Q: What does r²SCAN give for Mg2NY6 (Fm-3m)?
A: The heat of formation is -0.46 eV atom⁻¹.

Q: What does HSE give for a F-for-O substitution in Li3NaO4Si (I4_1/a) (frac. coords [0.05, 0.42, 0.7], Wyckoff symbol 16f)?
A: The transition level ε(+/−) measured from the VBM is 5.20 eV and the transition level ε(+/−) measured down from the CBM is 1.27 eV.

Q: What does HSE06 with spin–orbit coupling give for electrons in BiGaZrO5 (C2/c)?
A: The thermoelectric power (TEP) at 300 K with doping of 1e+18 per cubic centimetre is -604 μV K⁻¹, the thermoelectric power (TEP) at 300 K with doping of 1e+19 per cubic centimetre is -407 μV K⁻¹, the thermoelectric power (TEP) at 300 K with doping of 1e+20 per cubic centimetre is -218 μV K⁻¹ and the thermoelectric power (TEP) at 300 K with doping of 1e+21 per cubic centimetre is -73 μV K⁻¹.

Task: estimate the r²SCAN result for MgTiRhIn (P4mm).
Answer: K_0 91 GPa